First-principles data

## monoclinic MoKRbCl4Br2 in No. 5
LDA results
remark: doubtful: it includes the strain energy of another functional's geometry
energy of mixing from K2MoCl4Br2 and Rb2MoCl4Br2 in the C2/m structure: 1.995 meV/atom